Formula, Symmetry, Functional, Minimum vertical QP gap in eigenvalue-only self-consistent GW with fixed W (evGW0) [eV]
aluminium monotelluride (AlTe), C2/m, evGW0 from r2SCAN, 2.87